Calculated properties

crystal	functional	result
ZrTe(10-11) covered by IrO2(100)	r²SCAN+rVV10	shortest distance across the interface 1.96 Å
Pa-3 CuS2(100) on C2/m Al2O3(100)	r²SCAN+rVV10	shortest distance across the interface 2.76 Å; interfacial dipole shift -0.39 eV
GaSb(111)A covered by In(101)	r²SCAN+rVV10	shortest distance across the interface 2.69 Å; interfacial dipole shift -0.566 eV
CdTe(110) covered by AuZn(110)	r²SCAN+rVV10	shortest distance across the interface 2.72 Å; interfacial dipole shift 0.299 eV
YOF(0001) covered by Ti5Si3(0001)	r²SCAN+rVV10	shortest distance across the interface 2.02 Å; interfacial dipole shift 0.68 eV
BaTe2(100) covered by TaRu(110), coincidence cell 2	r²SCAN+rVV10	shortest distance across the interface 2.70 Å; interfacial dipole shift 0.671 eV
trigonal La2O3(0001) covered by Si(111), coincidence cell 2	r²SCAN+rVV10	shortest distance across the interface 1.69 Å
Fd-3m MgAl2O4(100) on Fm-3m PbS(100)	r²SCAN+rVV10	shortest distance across the interface 2.18 Å